Calculations on ZnWO4 (zinc tungstate) [P2_1/c] with r2SCAN meta-GGA yield a number of electrons in occupied 3d states per Zn atom of 9.9, a VBM-referenced center of mass of the occupied Zn 3d partial DOS of -4.49 eV, a number of electrons in occupied 5d states per W atom of 3.0, a VBM-referenced center of mass of the occupied W 5d partial DOS of -4.87 eV, a number of electrons in occupied 2p states per O atom of 5.0 and a VBM-referenced center of mass of the occupied O 2p partial DOS of -3.13 eV.